Calculated properties

We ran GW (G0W0 from r2SCAN) on a cadmium atom occupying a bismuth lattice site (site 3 of 4) in Bi<sub>4</sub>Ta<sub>2</sub>O<sub>11</sub> (space group #2) (sublattice concentration 1/8) and found that its calculated maximum bandgap in the neighbourhood of the Fermi energy is 2.206 eV and its calculated HOMO-LUMO gap is 1.065 eV. We ran LDA on a sulfur atom occupying a tellurium lattice site (site 3 of 3) in MgTe (space group #160) (sublattice concentration 1/12) and found that its calculated maximum bandgap in the neighbourhood of the Fermi energy is 2.033 eV and its calculated HOMO-LUMO gap is 2.033 eV. As measured, undoped MgTe (zincblende, F-43m) has a band gap of 3.4 eV (direct, low temperature). We ran r2SCAN+D3(BJ)-ATM on Cl substituting for Se in Fr2PdSe2 (space group Immm) (1 in 14) and found that its calculated maximum bandgap in the neighbourhood of the Fermi energy is 0.489 eV and its calculated HOMO-LUMO gap is 0.489 eV. When a silicon atom occupying an aluminum lattice site in AgAlSnSe<sub>4</sub> (space group #74) (sublattice concentration 1/4) is calculated with HSE06, the calculated maximum bandgap in the neighbourhood of the Fermi energy is 0.423 eV and the calculated HOMO-LUMO gap is 0.000 eV. Experiment gives undoped AgAlSnSe4 (tetragonal) a band gap of 1.85 eV.